First-principles data

Crystal	Space group	System	Functional	Change in volume [%]
Ti4RuFe3	I4/mmm	at 2 GPa	r2SCAN	-0.932